SnWS$_2$Se$_2$ [P-6m2] by LDA → volume of the conventional unit cell 122.2 Å³, number of formula units Z 1
AlB$_7$N$_8$ [Fmm2] by PBE+D3(BJ) → unit cell volume 603.2 Å³, number of formula units Z 4, volume per atom 9.425 Å³
ZnIr2Sn2 [P-3m1] by r²SCAN → unit-cell volume 90.42 Å³, number of atoms in the cell 5
WS$_3$ (tungsten trisulphide) [P4/mbm] by GGA-PBEsol → cell volume 504.5 Å³, number of formula units Z 4
KVBr$_3$ [P2$_1$/c] by r²SCAN → unit cell volume 595.8 Å³, number of atoms in the cell 20, volume per atom 29.79 Å³
CrCl$_3$ (chromium trichloride) [P6$_3$/mcm] by r2SCAN+rVV10 → conventional cell volume 185.8 Å³, number of atoms in the cell 8
La$_3$Au$_2$Sn$_4$ [C2/m] by r2SCAN+rVV10 → unit-cell volume (18 atoms) 498.7 Å³
beta-NaFeO2-type magnesium tin nitride by r²SCAN → cell volume V 222.4 Å³, number of atoms in the cell 16
ZnAl$_2$SiN$_4$ [P-42m] by r²SCAN → conventional cell volume (8 atoms) 82.24 Å³
Sb2OSe2 [Cmc21] by LDA → unit-cell volume 448.0 Å³, number of formula units Z 4, volume per atom 22.40 Å³
cubic perovskite PTO by revTPSS → unit cell volume (5 atoms) 61.05 Å³
ScZn$_3$GaO$_6$ [R3m] by r2SCAN+D3(BJ) → unit cell volume (hexagonal axes, 33 atoms) 375.6 Å³, volume per atom 11.38 Å³
Rh3IrAl4 [P4/mmm] by PET-MAD-S 1.6 (machine-learned potential) → cell volume (Z = 1) 106.4 Å³
CuP$_2$ (copper diphosphide) [P2$_1$/c] by optB88-vdW → unit cell volume (Z = 4) 197.9 Å³
PtZn [C2/m] by MACE-MPA-0 (machine-learned potential) → cell volume 58.31 Å³, number of formula units Z 2
Ti3Sn2Sb2 [C2/m] by GGA-PBEsol → unit cell volume 306.1 Å³, number of atoms in the cell 14
hcp Cd [P63/mmc] by PET-MAD-S 1.6 (machine-learned potential) → unit-cell volume (2 atoms) 44.54 Å³
MgAu$_3$Zn$_2$ [Cmmm] by r²SCAN → volume of the conventional unit cell 388.6 Å³, number of formula units Z 4
MgMoO$_3$(SeO$_3$) [P2$_1$] by r2SCAN+U → volume of the unit cell (18 atoms) 259.2 Å³
La$_3$RuSi$_3$ [C2/m] by r²SCAN → unit-cell volume (28 atoms) 665.3 Å³, volume per atom 23.76 Å³
BaTa$_2$F$_6$ [P-31m] by GGA-PBEsol → unit cell volume 132.2 Å³, number of atoms in the cell 9
ScTaS$_4$ [C2/m] by r2SCAN+rVV10 → cell volume (Z = 2) 254.6 Å³
roquesite (copper indium sulfide) by GGA-PBE → conventional cell volume (16 atoms) 348.2 Å³
Co2NiSn [P4/mmm] by GGA-PBEsol → unit-cell volume (Z = 1) 49.61 Å³